Calculated properties

According to r2SCAN, PaRh6As4 in P-6m2 has a calculated electronic band gap of 0.00 eV. According to PET-OMAD-S (machine-learned potential), ordered Sr0.25Ca0.75S in Pm-3m has a volume per atom of 23.5 Å^3/atom.